crystal, space group, functional, In quadrupolar coupling constant CQ (absolute value) [MHz], highest NQR transition frequency for In [MHz]
Sr2Pd3InGe4, P-4m2, r²SCAN, 92.3, 15.4